First-principles data

Task: estimate the r²SCAN+rVV10 result for a-Ge₁₂Sb₄₈Te₄₀ (at.%) (remark: a learned potential made the glass; its conductivities tend to be high).
Answer: Cahill–Pohl κ_min at room temperature 0.26 W m⁻¹ K⁻¹, high-temperature limit of the Cahill-Pohl minimum thermal conductivity 0.27 W m⁻¹ K⁻¹, longitudinal speed of sound 2.36 km s⁻¹ and transverse acoustic velocity 1.30 km s⁻¹

Task: estimate the r²SCAN+rVV10 result for a-ZnO-SnO₂ (molar ratio 80:20) (remark: a learned potential made the glass).
Answer: Cahill–Pohl κ_min at room temperature 0.94 W m⁻¹ K⁻¹, high-temperature limit of the Cahill-Pohl minimum thermal conductivity 1.1 W m⁻¹ K⁻¹, longitudinal speed of sound 5.04 km s⁻¹ and transverse acoustic velocity 2.51 km s⁻¹

Q: What does r²SCAN+rVV10 give for amorphous C52H37Si11 at 1.723 g/cm³ (remark: a learned potential made the glass)?
A: The Cahill–Pohl κ_min at room temperature is 1.5 W m⁻¹ K⁻¹, the high-temperature limit of the Cahill-Pohl minimum thermal conductivity is 2.0 W m⁻¹ K⁻¹, the longitudinal speed of sound is 7.47 km s⁻¹ and the transverse acoustic velocity is 4.32 km s⁻¹.

Q: What does r²SCAN+rVV10 give for a-Si₃₆As₂₈Se₃₆ (at.%) (remark: a learned potential made the glass; its conductivities tend to be high)?
A: The Cahill–Pohl κ_min at room temperature is 0.38 W m⁻¹ K⁻¹, the high-temperature limit of the Cahill-Pohl minimum thermal conductivity is 0.39 W m⁻¹ K⁻¹, the longitudinal speed of sound is 3.00 km s⁻¹ and the transverse acoustic velocity is 1.71 km s⁻¹.

Task: estimate the r²SCAN+rVV10 result for a-HfO₂–ZrO₂–TiO₂ (55 mol% HfO₂, 26 mol% ZrO₂, 19 mol% TiO₂) (remark: a learned potential made the glass).
Answer: Cahill–Pohl κ_min at room temperature 0.98 W m⁻¹ K⁻¹, high-temperature limit of the Cahill-Pohl minimum thermal conductivity 1.1 W m⁻¹ K⁻¹, longitudinal speed of sound 5.12 km s⁻¹ and transverse acoustic velocity 2.65 km s⁻¹

Q: What does r²SCAN+rVV10 give for a-As₇Te₂₀S₇₃ (at.%) (remark: a learned potential made the glass; its conductivities tend to be high)?
A: The Cahill–Pohl κ_min at room temperature is 0.29 W m⁻¹ K⁻¹, the high-temperature limit of the Cahill-Pohl minimum thermal conductivity is 0.30 W m⁻¹ K⁻¹, the longitudinal speed of sound is 2.38 km s⁻¹ and the transverse acoustic velocity is 1.27 km s⁻¹.

Q: What does r²SCAN+rVV10 give for a-Ta₂O₅–HfO₂ (42.9 mol% Ta₂O₅, 57.1 mol% HfO₂) (remark: a learned potential made the glass)?
A: The Cahill–Pohl κ_min at room temperature is 0.84 W m⁻¹ K⁻¹, the high-temperature limit of the Cahill-Pohl minimum thermal conductivity is 0.91 W m⁻¹ K⁻¹, the longitudinal speed of sound is 4.33 km s⁻¹ and the transverse acoustic velocity is 2.36 km s⁻¹.

Task: estimate the r²SCAN+rVV10 result for a-Ge₃₂Sb₃₂Se₃₆ (at.%) (remark: a learned potential made the glass; its conductivities tend to be high).
Answer: Cahill–Pohl κ_min at room temperature 0.34 W m⁻¹ K⁻¹, high-temperature limit of the Cahill-Pohl minimum thermal conductivity 0.35 W m⁻¹ K⁻¹, longitudinal speed of sound 2.77 km s⁻¹ and transverse acoustic velocity 1.53 km s⁻¹

Q: What does r²SCAN+rVV10 give for a-Ge₅As₃₆Se₅₉ (at.%) (remark: a learned potential made the glass; its conductivities tend to be high)?
A: The Cahill–Pohl κ_min at room temperature is 0.26 W m⁻¹ K⁻¹, the high-temperature limit of the Cahill-Pohl minimum thermal conductivity is 0.26 W m⁻¹ K⁻¹, the longitudinal speed of sound is 2.17 km s⁻¹ and the transverse acoustic velocity is 1.16 km s⁻¹.

Task: estimate the r²SCAN+rVV10 result for amorphous Si47N25H19C9 at 2.020 g/cm³ (remark: a learned potential made the glass).
Answer: Cahill–Pohl κ_min at room temperature 1.2 W m⁻¹ K⁻¹, high-temperature limit of the Cahill-Pohl minimum thermal conductivity 1.5 W m⁻¹ K⁻¹, longitudinal speed of sound 7.29 km s⁻¹ and transverse acoustic velocity 4.43 km s⁻¹

Q: What does r²SCAN+rVV10 give for a-In₂O₃–SiO₂–SnO₂–ZnO (50.4 mol% In₂O₃, 22.6 mol% SiO₂, 15 mol% SnO₂, 12 mol% ZnO) (remark: a learned potential made the glass)?
A: The Cahill–Pohl κ_min at room temperature is 0.93 W m⁻¹ K⁻¹, the high-temperature limit of the Cahill-Pohl minimum thermal conductivity is 1.0 W m⁻¹ K⁻¹, the longitudinal speed of sound is 5.14 km s⁻¹ and the transverse acoustic velocity is 2.58 km s⁻¹.

Task: estimate the r²SCAN+rVV10 result for amorphous As38Si29Se33 (remark: a learned potential made the glass; its conductivities tend to be high).
Answer: Cahill–Pohl κ_min at room temperature 0.37 W m⁻¹ K⁻¹, high-temperature limit of the Cahill-Pohl minimum thermal conductivity 0.38 W m⁻¹ K⁻¹, longitudinal speed of sound 2.91 km s⁻¹ and transverse acoustic velocity 1.64 km s⁻¹

Q: What does r²SCAN+rVV10 give for a-Si₀.₈₉Zr₀.₁₁ON₀.₆₇ (remark: a learned potential made the glass)?
A: The Cahill–Pohl κ_min at room temperature is 1.3 W m⁻¹ K⁻¹, the high-temperature limit of the Cahill-Pohl minimum thermal conductivity is 1.6 W m⁻¹ K⁻¹, the longitudinal speed of sound is 7.48 km s⁻¹ and the transverse acoustic velocity is 4.29 km s⁻¹.

Q: What does r²SCAN+rVV10 give for a-SiO₀.₆₉N₀.₈₈ (remark: a learned potential made the glass)?
A: The Cahill–Pohl κ_min at room temperature is 1.5 W m⁻¹ K⁻¹, the high-temperature limit of the Cahill-Pohl minimum thermal conductivity is 2.1 W m⁻¹ K⁻¹, the longitudinal speed of sound is 8.83 km s⁻¹ and the transverse acoustic velocity is 5.15 km s⁻¹.

Q: What does r²SCAN+rVV10 give for amorphous Hf82Sc12Si6 oxynitride with 30% N (remark: a learned potential made the glass)?
A: The Cahill–Pohl κ_min at room temperature is 0.90 W m⁻¹ K⁻¹, the high-temperature limit of the Cahill-Pohl minimum thermal conductivity is 1.0 W m⁻¹ K⁻¹, the longitudinal speed of sound is 4.78 km s⁻¹ and the transverse acoustic velocity is 2.47 km s⁻¹.

Task: estimate the r²SCAN+rVV10 result for amorphous Hf70Y30 oxynitride with 40% N (remark: a learned potential made the glass).
Answer: Cahill–Pohl κ_min at room temperature 0.87 W m⁻¹ K⁻¹, high-temperature limit of the Cahill-Pohl minimum thermal conductivity 0.96 W m⁻¹ K⁻¹, longitudinal speed of sound 4.86 km s⁻¹ and transverse acoustic velocity 2.50 km s⁻¹

Task: estimate the r²SCAN+rVV10 result for a-H₁₀N₁₁Si₇₉ (2.283 g/cc) (remark: a learned potential made the glass).
Answer: Cahill–Pohl κ_min at room temperature 1.1 W m⁻¹ K⁻¹, high-temperature limit of the Cahill-Pohl minimum thermal conductivity 1.4 W m⁻¹ K⁻¹, longitudinal speed of sound 7.65 km s⁻¹ and transverse acoustic velocity 4.42 km s⁻¹